SrAl2O4 (P21) by r2SCAN -> rms displacement along one axis (O, 0 K) 5.9 pm, rms displacement along one axis (O, 300 K) 9.5 pm, rms displacement along one axis (Al, 0 K) 4.3 pm, rms displacement along one axis (Al, 300 K) 7.1 pm, rms displacement along one axis (Sr, 0 K) 4.2 pm, rms displacement along one axis (Sr, 300 K) 8.9 pm